Compound; Symmetry; Functional; Result
Pd₂Eu; Fd3̄m; r²SCAN; "interband contribution to ε2 at 0.5 eV 35; interband contribution to ε2 at 0.75 eV 32; interband contribution to ε2 at 1 eV 32; interband contribution to ε2 at 1.25 eV 25; interband contribution to ε2 at 1.5 eV 30; interband contribution to ε2 at 2 eV 21"
Ga₂Pd₂Sr; P4/nmm; r²SCAN; "interband contribution to ε2 at 3 eV 5.0; interband contribution to ε2 at 5 eV 4.3"
Au₃CuSr₂Sb₄; P4̄m2; r2SCAN+rVV10; "interband contribution to ε2 at 3 eV 15; interband contribution to ε2 at 5 eV 7.0"
GaAu₂Cu₃; Cmmm; r²SCAN; "interband contribution to ε2 at 0.5 eV 80; interband contribution to ε2 at 0.75 eV 38; interband contribution to ε2 at 1 eV 23; interband contribution to ε2 at 1.25 eV 13; interband contribution to ε2 at 1.5 eV 9.3; interband contribution to ε2 at 2 eV 6.1"
Au₂PdO₄; P4/ncc; r²SCAN; "interband contribution to ε2 at 3 eV 10; interband contribution to ε2 at 5 eV 4.8"
CaPt4Al6; P-6m2; r²SCAN; "interband contribution to ε2 at 3 eV 8.9; interband contribution to ε2 at 5 eV 7.8"
Ga₄Ir₂ZrSc; Amm2; r²SCAN; "interband contribution to ε2 at 0.5 eV 62; interband contribution to ε2 at 0.75 eV 33; interband contribution to ε2 at 1 eV 26; interband contribution to ε2 at 1.25 eV 21; interband contribution to ε2 at 1.5 eV 23; interband contribution to ε2 at 2 eV 17"
RuCrTi₂; P4/mmm; r²SCAN; "interband contribution to ε2 at 0.5 eV 48; interband contribution to ε2 at 0.75 eV 20; interband contribution to ε2 at 1 eV 7.7; interband contribution to ε2 at 1.25 eV 12; interband contribution to ε2 at 1.5 eV 18; interband contribution to ε2 at 2 eV 27"
CuZr₂La; P4mm; r²SCAN; "interband contribution to ε2 at 3 eV 11; interband contribution to ε2 at 5 eV 6.7"
YNiZnSi2; I-4m2; r²SCAN; "interband contribution to ε2 at 3 eV 16; interband contribution to ε2 at 5 eV 9.9"
La5CO4; Immm; r²SCAN; "interband contribution to ε2 at 3 eV 2.6; interband contribution to ε2 at 5 eV 2.7"
CrCoPt2; P4/mmm; r²SCAN; "interband contribution to ε2 at 0.75 eV 40; interband contribution to ε2 at 1 eV 39; interband contribution to ε2 at 1.25 eV 38; interband contribution to ε2 at 1.5 eV 43; interband contribution to ε2 at 2 eV 36"
Zr2CoCu; Fm-3m; r²SCAN; "interband contribution to ε2 at 3 eV 13; interband contribution to ε2 at 5 eV 9.9"
Ti6PtGa; Pm-3; r²SCAN; "interband contribution to ε2 at 3 eV 12; interband contribution to ε2 at 5 eV 11"
CuAu12Zn3; P4/mmm; r²SCAN; "interband contribution to ε2 at 0.5 eV 142; interband contribution to ε2 at 0.75 eV 38; interband contribution to ε2 at 1 eV 16; interband contribution to ε2 at 1.25 eV 8.5; interband contribution to ε2 at 1.5 eV 5.8; interband contribution to ε2 at 2 eV 3.1"
ε-SnAg₃; -; r²SCAN; "interband contribution to ε2 at 3 eV 10; interband contribution to ε2 at 5 eV 3.7"
SnNi₂Pr₂; Immm; r²SCAN; "interband contribution to ε2 at 0.5 eV 51; interband contribution to ε2 at 0.75 eV 40; interband contribution to ε2 at 1 eV 33; interband contribution to ε2 at 1.25 eV 28; interband contribution to ε2 at 1.5 eV 26; interband contribution to ε2 at 2 eV 22"
Sn₃AsSe₂; C2/c; r2SCAN+rVV10; "interband contribution to ε2 at 3 eV 18; interband contribution to ε2 at 5 eV 4.0"
BiAu₂; I4/mmm; r²SCAN; "interband contribution to ε2 at 0.5 eV 24; interband contribution to ε2 at 0.75 eV 24; interband contribution to ε2 at 1 eV 38; interband contribution to ε2 at 1.25 eV 49; interband contribution to ε2 at 1.5 eV 45; interband contribution to ε2 at 2 eV 40"
Al₄Ag₃MgBa₂; P4̄m2; r²SCAN; "interband contribution to ε2 at 3 eV 7.8; interband contribution to ε2 at 5 eV 4.1"